DFT results

Formula  Space group  Theory  Remark  Result
trigonal NbTa₂Ti₃C₆  P-3m1, No. 164  DFT (PBEsol)  without LO-TO splitting  highest phonon wavenumber at q = 0 (without LO–TO splitting) 723 cm⁻¹
Ba5Bi2OTe  P4/mmm  r2SCAN+rVV10  has imaginary modes  phonon ω_min (imaginary modes negative) -34 cm⁻¹; upper limit of the phonon spectrum 366 cm⁻¹; frequency of the uppermost LO branch as q → 0 254 cm⁻¹
TaAu2  P6/mmm  hybrid DFT (HSE06)  -  lowest zone-center optical phonon frequency (negative if imaginary) 44.10 cm⁻¹
Zn3Ta2O8  Cmce  r2SCAN+D3(BJ)-ATM  -  conduction-band effective mass 0.47 mₑ
Sn₀.₅Ge₀.₂₈W₀.₁₇Al₀.₀₅O₂.₁₄₅ glass  -  r2SCAN+rVV10  a learned potential made the glass  300 K min. thermal conductivity (Cahill-Pohl) 0.83 W/m-K; Cahill-Pohl lower limit to the thermal conductivity at high T 0.91 W/m-K; longitudinal sound velocity 4.40 km/s; transverse sound velocity vt 2.43 km/s
cubic SnCuRhTi  F-43m, No. 216  RPA@r2SCAN  -  E_f -0.52 eV per atom
monoclinic TaLaBa₂O₆  C2/m, No. 12  GW (G0W0 from HSE06)  -  calculated direct gap Eg,dir 5.627 eV
Mo₂N(100)/La₂O₂Te(102)  -  r2SCAN+rVV10  -  shortest nearest-neighbor distance across the interface 2.03 angstrom; interfacial dipole 1.77 eV
orthorhombic SnGa₂Sr₃Si  Imm2, No. 44  DFT (r2SCAN)  -  volume per atom 29.0 Å³ per atom
Cd2MgS2Te  Imm2  DFT (PBEsol)  -  VRH shear modulus G 15.17 GPa; modulus of elasticity (Hill average) 41.43 GPa; Poisson's ratio (Voigt–Reuss–Hill average) 0.365; polycrystalline P-wave velocity 3.982 km/s; aggregate shear-wave velocity VS 1.833 km/s
monoclinic TlRuS₂O₈  C2/m, No. 12  DFT (r2SCAN)  -  average Bader charge of Tl 0.90 e; average Bader charge of Ru 1.72 e; average Bader charge of S 4.05 e; average Bader charge of O -1.34 e
BaMgF6  C2/m  DFT (r2SCAN)  -  principal EFG component Vzz at the Ba site -12.4 ×10²¹ V/m²; EFG asymmetry parameter η at the Ba site 0.08; abs(CQ) for Ba 70.6 MHz; highest-frequency Ba NQR line 35.3 MHz; principal EFG component Vzz at the Mg site -2.54 ×10²¹ V/m²; EFG asymmetry parameter η at the Mg site 0.18